compound  symmetry  system  method  remark  result  lab value
triclinic RbSbS<sub>2</sub>  P-1, #2  neutral vacant Rb site (VRb), Wyckoff position 2i (0.21, 0.89, 0.08), Rb-rich limit  r2SCAN+rVV10  -  ΔE<sub>f</sub> 3.9 eV  -
Sc2BSe  P63/mmc  -  PBEsol  -  enthalpy of formation -0.9 eV/atom  -
4H-SiC with an a-Ti<sub>0.6</sub>Si<sub>0.4</sub>O<sub>2</sub> overlayer  -  -  r2SCAN with hybrid band edges  a learned potential made the glass  valence band offset (VBO, hole barrier) 2.645 eV  -
monoclinic Ca<sub>3</sub>RhCu  P2<sub>1</sub>/m, #11  (100) in-plane biaxial strain of -1.6%  MACE-MPA-0 (machine-learned potential)  -  V/N 25 Å3/atom  -
tetragonal Mg<sub>6</sub>ZnVO<sub>8</sub>  P4/mmm, #123  -  r2SCAN+U shifted to the HSE06 gap  -  theoretical absorption onset energy minus bandgap 2.42 eV; direct optical absorption onset E<sub>onset</sub> at 10 μm⁻¹ 5.24 eV; direct absorption coefficient at 589 nm 0.00 per μm; η<sub>max</sub> of an ideal 0.5 μm thick solar cell (direct transitions only) 1.1 %  -
wurtzite GaN  P6<sub>3</sub>mc, #186  defect pair of a Ge dopant on a Ga site and a Sn dopant on a Ga site (GeGa–SnGa)  HSE06  at or just beyond a band edge in HSE06  charge-state transition level (+2/0) referenced to the VBM 3.30 eV; charge-state transition level (+2/0) under the CBM -0.10 eV  -
CdSeS  P213  -  r2SCAN+rVV10  -  magnetic moment 0.0 μB per atom  -
SnTeSe  P3m1  -  HSE06+D3(BJ)  -  density of states within about 0.4 eV of the Fermi energy 0.154 states/eV per atom  -
hexagonal CsBr  P6<sub>3</sub>/mmc, #194  initial space group P63/mmc  DD-r2SCANH  -  theoretical lowest direct band-gap energy E<sub>dir</sub> 6.953 eV  CsBr (Pm-3m): band gap 7.3 eV
melt-quenched amorphous Ge<sub>0.54</sub>Si<sub>0.26</sub>Ti<sub>0.2</sub>O<sub>2</sub>  -  -  r2SCAN+rVV10  a learned potential made the glass  Cahill-Pohl lower limit to the thermal conductivity at 300 K 0.81 W/m·K; high-temperature k<sub>min</sub> from the Cahill model 0.88 W/m·K; P-wave velocity V<sub>P</sub> 4.44 km/s; transverse speed of sound 2.57 km/s  -
orthorhombic NbMoPt<sub>4</sub>  Pmmm, #47  -  r2SCAN  -  rigidity modulus 132 GPa; Young modulus 343 GPa; negative ratio of transverse to axial strain 0.30; ρ 17.3 g/cm^3; bulk modulus −V(∂P/∂V) 279 GPa; A^U 0.54  -
hexagonal LaLuO<sub>3</sub>  P6<sub>3</sub>/mmc, #194  -  SevenNet-0+D3(BJ) (machine-learned potential)  -  minimum optical phonon frequency ω<sub>min</sub> at the Γ point (imaginary modes negative) 55.95 cm-1  -
tetragonal AgHg<sub>2</sub>InTe<sub>4</sub>  I-42m, #121  calculated at 300 K  r2SCAN+rVV10  -  grain-interior phonon thermal conductivity parallel to a at 100 nm grain size 0.53 W/m·K; b-axis lattice thermal conductivity of a single 100 nm grain 0.53 W/m·K; phonon thermal conductivity in the c direction inside one 100 nm grain 0.40 W/m·K  -
monoclinic Sc<sub>2</sub>CoGe<sub>3</sub>  Cm, #8  -  r2SCAN  -  scandium 3d occupation number per atom 1.9; E<sub>F</sub>-referenced center of mass of the occupied Sc 3d partial DOS -2.01 eV; cobalt 3d occupation number per atom 8.0; E<sub>F</sub>-referenced center of mass of the occupied Co 3d partial DOS -1.76 eV; germanium 4s occupation number per atom 1.4; E<sub>F</sub>-referenced center of mass of the occupied Ge 4s partial DOS -8.97 eV  -
monoclinic C<sub>6</sub>H<sub>9</sub>NO<sub>6</sub>  Cc, #9  -  r2SCAN+rVV10  -  elastic constant C<sub>46</sub> 0.3 GPa  -
hexagonal Mg<sub>3</sub>RuPd<sub>2</sub>Si<sub>3</sub>  P-62m, #189  -  r2SCAN  -  V/N 15 Å3/atom  -